DFT results

CuOsF6 (space group P-31c) was studied in r2SCAN+U, where its mean Cu Bader volume equals 11.1 Å^3, its mean Os Bader volume equals 10.7 Å^3 and its mean F Bader volume equals 13.6 Å^3.
Within r2SCAN+rVV10, triclinic TaTeCl9 (space group #2) is found to have a mean Ta Bader volume of 10.8 Å^3, a mean Te Bader volume of 18.9 Å^3 and a mean Cl Bader volume of 29.8 Å^3.
tetragonal Sr2PdAu3Sn4 (space group #115) was studied in r2SCAN meta-GGA, where its mean Sr Bader volume equals 20.2 Å^3, its mean Pd Bader volume equals 23.7 Å^3, its mean Au Bader volume equals 28.5 Å^3 and its mean Sn Bader volume equals 24.3 Å^3.
Within r2SCAN meta-GGA, Sc3NbN4 (space group Cmmm) is found to have a mean Sc Bader volume of 8.6 Å^3, a mean Nb Bader volume of 11.1 Å^3 and a mean N Bader volume of 12.9 Å^3.
Within r2SCAN meta-GGA, Mg3Ga2Al (space group Ibam) is found to have a mean Mg Bader volume of 7.5 Å^3, a mean Ga Bader volume of 39.2 Å^3 and a mean Al Bader volume of 16.8 Å^3.
Within r2SCAN+rVV10, triclinic C11H10ClNO2S (space group #2) is found to have a mean C Bader volume of 9.8 Å^3, a mean H Bader volume of 6.2 Å^3, a mean O Bader volume of 16.3 Å^3, a mean N Bader volume of 21.3 Å^3, a mean S Bader volume of 23.1 Å^3 and a mean Cl Bader volume of 28.9 Å^3.
C13H10ClN3O3 (space group P-1) was studied in r2SCAN+rVV10, where its mean C Bader volume equals 8.7 Å^3, its mean H Bader volume equals 5.4 Å^3, its mean O Bader volume equals 16.3 Å^3, its mean N Bader volume equals 14.1 Å^3 and its mean Cl Bader volume equals 28.8 Å^3.
cubic Sc2RhPt (space group #225) was studied in r2SCAN meta-GGA, where its mean Sc Bader volume equals 10.1 Å^3, its mean Rh Bader volume equals 22.6 Å^3 and its mean Pt Bader volume equals 25.8 Å^3.
tetragonal La2RhGa8 (space group #123) was studied in r2SCAN meta-GGA, where its mean La Bader volume equals 21.3 Å^3, its mean Rh Bader volume equals 20.2 Å^3 and its mean Ga Bader volume equals 20.2 Å^3.
Within r2SCAN meta-GGA, orthorhombic Ce2ThO6 (space group #71) is found to have a mean Ce Bader volume of 15.1 Å^3, a mean Th Bader volume of 16.9 Å^3 and a mean O Bader volume of 12.9 Å^3.
Within r2SCAN+U, AgNpO2(SeO3) (space group P-1) is found to have a mean Ag Bader volume of 18.4 Å^3, a mean Np Bader volume of 15.6 Å^3, a mean Se Bader volume of 15.7 Å^3 and a mean O Bader volume of 13.9 Å^3.
Within r2SCAN meta-GGA, orthorhombic Ca2Ga (space group #62) is found to have a mean Ca Bader volume of 17.4 Å^3 and a mean Ga Bader volume of 52.5 Å^3.
CaPtAuAl5 (space group Imm2) was studied in r2SCAN meta-GGA, where its mean Ca Bader volume equals 14.3 Å^3, its mean Pt Bader volume equals 39.3 Å^3, its mean Au Bader volume equals 37.3 Å^3 and its mean Al Bader volume equals 11.5 Å^3.
Within r2SCAN meta-GGA, CaLaPt2 (space group Amm2) is found to have a mean Ca Bader volume of 13.6 Å^3, a mean La Bader volume of 21.9 Å^3 and a mean Pt Bader volume of 30.3 Å^3.
Within r2SCAN meta-GGA, tetragonal HfCo2RuB (space group #123) is found to have a mean Hf Bader volume of 12.6 Å^3, a mean Co Bader volume of 12.4 Å^3, a mean Ru Bader volume of 16.7 Å^3 and a mean B Bader volume of 7.0 Å^3.
Rb2Tl2CdF6 (space group C2/m) was studied in r2SCAN meta-GGA, where its mean Rb Bader volume equals 25.3 Å^3, its mean Tl Bader volume equals 31.0 Å^3, its mean Cd Bader volume equals 14.6 Å^3 and its mean F Bader volume equals 16.5 Å^3.